First-principles data

[r2SCAN+rVV10] Bi16Ge16RuTe47 (space group P1) (remark: the magnetic order is undecided): net spin moment = 0.01 μB/atom
[DFT-HSE06] Zn3HgCd2Se6 (space group P3m1): computed min. direct gap = 1.217 eV, reciprocal of the direction-averaged inverse hole effective mass = 0.343 m_0
[DFT-r2SCAN] Y6CP2Te3 (space group C2/m): Y 4d PDOS at E_F (states/eV/Y atom) = 0.56, C 2p PDOS at E_F (states/eV/C atom) = 0.068, P 3p PDOS at E_F (states/eV/P atom) = 0.054, Te 5s PDOS at E_F (states/eV/Te atom) = 0.004, Te 5p PDOS at E_F (states/eV/Te atom) = 0.076
[DFT-r2SCAN] Na2In2B2P4O16(OH)2 (space group P21/c): stiffness matrix element C46 = -0.4 GPa
[DFT-r2SCAN] PdPb2F6 (space group Cmce): energy separation between the two highest valence bands = 0.00 eV
[DFT-r2SCAN] ZnPtTi6 (space group Pm-3) (remark: metallic, and in good metals electrons carry most of the heat): B/G = 2.36, speed of sound (longitudinal) = 5.51 km/s, transverse elastic wave velocity v_t = 2.87 km/s, average speed of sound = 3.21 km/s, θ_Debye = 379 K, minimum lattice thermal conductivity κ_min = 0.99 W m-1 K-1
[r2SCAN+U] CaTiO5P (space group C2/c): effective mass of holes at 8° to the bc-plane normal = 4.5 m_0
[DFT-r2SCAN] PbNi2Ho2 (space group Cmmm): main component V_zz of the EFG tensor at Ni = 6.48 ×10²¹ V/m², quadrupole asymmetry parameter for nickel = 0.07, absolute value of the nuclear quadrupole coupling constant of nickel = 25.4 MHz, Ni NQR frequency ν_NQR (highest line) = 12.7 MHz, main component V_zz of the EFG tensor at Pb = -24.6 ×10²¹ V/m², quadrupole asymmetry parameter for lead = 0.66